Calculated properties

Formula, Space group, Case, Functional, Remark, Result, experiment
ScAlN2, R-3m, under 5 GPa pressure, DFT-PBEsol, -, frequency of the lowest Γ-point optical mode (negative values denote imaginary frequencies) 228.8 cm^-1; orientation-averaged phonon thermal conductivity at room temperature 33.62 W/m·K; lattice contribution to the thermal conductivity normal to the c axis at room temperature 33.94 W/m·K; lattice thermal conductivity κL along c at room temperature 32.99 W/m·K; isotropic average of the lattice thermal conductivity tensor at room temperature in the absence of isotopic disorder 33.63 W/m·K, -
V3GaC2, P63/mmc, -, DFT-r2SCAN, -, basal-plane ρe-ph at room temperature 21.52 μΩ cm; phonon contribution to the c-axis resistivity at room temperature 84.41 μΩ cm; electron-phonon coupling constant λ 0.356; mean free path le of conduction electrons at room temperature 5.182 nm, -
Sc6Hf3Zr, P21/m, -, DFT-r2SCAN, -, DOS(EF) (with SOC) 1.09 per eV per atom; SOC-corrected cohesive energy 4.71 eV per atom, -
MnGaO3, P63/mmc, lattice parameters set to NiGaO3 values, PBEsol+SOC, -, theoretical VBM–CBM gap 0.00 eV, -
KVS2O8, C2/m, -, PBEsol+DMFT, -, maximum long-time d-shell magnetic moment in the paramagnetic phase 1.969 Bohr magnetons; maximum short-time (τ = 0) d-shell moment 2.151 Bohr magnetons, -
wurtzite ZnO, P63mc, -, DFT-r2SCAN, -, no 2.086; refractive index nc (E ∥ c) 2.101, "refractive index 1.9985 (at 600 nm, in the basal plane, 298 K), refractive index 2.029 (zincite, at 589 nm, along c)"
TiIrP, F-43m, under 2 GPa pressure, DFT-HSE06, -, frequency of the lowest Γ-point optical mode (negative values denote imaginary frequencies) 271.4 cm^-1, -
Mg2NiCu3, R-3m, -, DFT-r2SCAN, -, K0 112 GPa, -
Sc4SiSe3, I4/mmm, uniaxial strain ∥ [100]: -1%, DFT-PBEsol, -, "average DOS within approximately ±0.2 eV of the Fermi level 0.400 states/eV per atom; strain energy per atom 1.310 meV/atom; σ (uniaxial, tension positive) -2.228 GPa", -
Ca3P2F, C2/c, -, DFT-r2SCAN, -, energy above the hull (EAH) 73 meV/atom; cohesive energy 4.30 eV per atom; density 2.50 g cm⁻³, -
YFeGa2, Cmmm, -, DFT-r2SCAN, -, Bader volume averaged over Y sites 16.5 Å^3; Bader volume averaged over Fe sites 16.2 Å^3; Bader volume averaged over Ga sites 21.0 Å^3, -
Ge2SiS4, P21/c, "(110) surface, ending in GeS over S, from the bulk band edges", DFT-HSE06, -, valence band maximum below the vacuum level 6.20 eV, -
CuMg(SO4)2, P21/c, absolute temperature 600 K, DFT-r2SCAN, -, percentage ratio of third-order to harmonic forces under classical thermal sampling 18; percentage contribution of four-phonon processes to the scattering of heat-carrying phonons 25; percent of lattice heat conduction due to interband phonon tunneling 27, -
HfZr5, P6/mmm, -, PBEsol + SOC, -, rms electron speed at EF 0.42 ×10⁶ m/s; ħω_ln 14 meV; root-mean-square phonon energy ħω_2 weighted by electron–phonon coupling 16 meV; product λ⟨ω²⟩ of electron-phonon coupling strength and mean-square phonon energy 120 meV²; energy below which phonons contribute 50% of the EPC constant λ 14 meV; ħω_max 26 meV, -
Ca2CuAu, Amm2, -, DFT-r2SCAN, "metallic, and in good metals electrons carry most of the heat", electronic contribution to the thermal conductivity at room temperature (Wiedemann–Franz law) 60 W/m·K; Pugh ratio (K/G) 2.21; longitudinal wave velocity 3.60 km s⁻¹; vt 1.91 km s⁻¹; Debye-averaged speed of sound 2.14 km s⁻¹; Debye characteristic temperature 219 K; κ_min 0.49 W/m·K, -
Cu2GeO3, Cc, -, DFT-r2SCAN, -, energy above the hull (EAH) 182 meV/atom; cohesive energy 4.35 eV per atom; density 5.52 g cm⁻³, -
ZnBe3Te4, P-43m, -, DFT-r2SCAN, -, mean linear CTE at room temperature 8.7 ppm/°C; mean coefficient of linear thermal expansion from 300 to 1000 K 10.0 ppm/°C; full-QHA average linear expansion coefficient α at room temperature 9.0 ppm/°C; Grüneisen parameter γ at room temperature 0.98; thermal pressure coefficient at room temperature 1.5 MPa/K; relative volume increase due to zero-point motion 0.70 % of volume, -
Sr3Ag8In3, C2/m, -, DFT-r2SCAN, -, shortest Ag–Ag distance 2.80 Å; distance between the nearest silver and indium atoms 2.80 Å; distance between the nearest strontium and silver atoms 3.27 Å, -
Li4MnHfO6, C2, -, r2SCAN+U, -, electric field gradient (EFG) Vzz at manganese nuclei -0.59 ×10²¹ V/m²; quadrupole asymmetry parameter for manganese 0.64; Mn quadrupolar coupling magnitude 4.74 MHz; highest zero-field quadrupole resonance frequency of the Mn nuclei 1.33 MHz; electric field gradient (EFG) Vzz at hafnium nuclei 14.1 ×10²¹ V/m²; quadrupole asymmetry parameter for hafnium 0.09, -
hexagonal La2O3, -, "interstitial zinc diffusion, q = 0", DFT-r2SCAN, this method missed its lab check, diffusion barrier in the (0 0 1) plane 0.92 eV, -
Ho2CuB4O10, P21/c, -, DFT-r2SCAN, -, stiffness matrix element C11 351 GPa; stiffness matrix element C12 119 GPa; stiffness matrix element C13 123 GPa; stiffness matrix element C22 345 GPa; stiffness matrix element C23 132 GPa; stiffness matrix element C33 438 GPa, -
Bi6HfO8(PO4)2, C2, -, r2SCAN shifted to the HSE06 gap + SOC, -, index of refraction at 589 nm along a principal axis tilted 8° from a 2.17; refractive index n along [010] at λ = 589 nm 2.25; 589 nm index of refraction with vibration direction nearly normal to (001) 2.29, -
melt-quenched amorphous Sn0.58Ga0.3W0.12O1.97, -, -, r2SCAN+rVV10, a learned potential made the glass; this method failed its lab check; its conductivities tend to be low, 100 K thermal conductivity by the Allen-Feldman (AF) method 0.411 W/m·K; 150 K thermal conductivity by the Allen-Feldman (AF) method 0.554 W/m·K; 200 K thermal conductivity by the Allen-Feldman (AF) method 0.654 W/m·K; 250 K thermal conductivity by the Allen-Feldman (AF) method 0.724 W/m·K; 400 K thermal conductivity by the Allen-Feldman (AF) method 0.837 W/m·K; 500 K thermal conductivity by the Allen-Feldman (AF) method 0.873 W/m·K, -
HfNiGe, Pnma, -, DFT-r2SCAN, -, K0 172 GPa, -